DFT results

NiB (nickel monoboride) (Cmcm)
functional: TM
unit cell volume (8 atoms): 62.72 Å³

CoNiSi4 (R-3m)
functional: vdW-DF-cx
unit cell volume (hexagonal axes, Z = 3): 233.4 Å³